Y3GaS6 [Cmc21], Y vacancy, site 8b at 0.18 0.4 0.09, in the growth that favours it most
functional: r2SCAN with HSE06 band edges
remark: further charges may be stable
formation energy with the Fermi level at midgap: 1.59 eV

HfZr3O8 [P1], Hf vacancy, in the growth that favours it most
functional: r2SCAN with HSE06 band edges
remark: further charges may be stable
formation energy with the Fermi level at midgap: 2.50 eV

Ga2TeSe4 [I4/m], Ga vacancy, in the growth that favours it most
functional: r2SCAN+rVV10 with HSE06 band edges
remark: further charges may be stable
formation energy with the Fermi level at midgap: 0.38 eV

Zr3Sn2Se8 [C2/m, No. 12], H interstitial defect, under the most favorable growth conditions for the defect
functional: r2SCAN+rVV10 with HSE06 band edges
remark: further charges may be stable
formation energy with the Fermi level at midgap: 1.05 eV

BaGeSi3O9 [P-6c2, No. 188], N substitutional on O, 6k site at (0.41, 0.26, 0.25), growth conditions most favorable to the defect
functional: r2SCAN with HSE06 band edges
formation energy with the Fermi level at midgap: 2.55 eV

ThOSe [P4/nmm], interstitial Se, in the growth that favours it most
functional: r2SCAN with HSE06 band edges
remark: further charges may be stable
formation energy with the Fermi level at midgap: 4.19 eV

β′-molybdenum trioxide [P21/c, No. 14], O vacancy, Wyckoff position 4e (0.21, 0.05, 0.5), at the chemical potential limit most favorable to the defect
functional: r2SCAN with HSE06 band edges
remark: further charges may be stable
formation energy with the Fermi level at midgap: -1.14 eV

La3ZnGaSe7 [P63, No. 173], H interstitial defect, under the most favorable growth conditions for the defect
functional: r2SCAN+rVV10 with HSE06 band edges
remark: further charges may be stable
formation energy with the Fermi level at midgap: 1.47 eV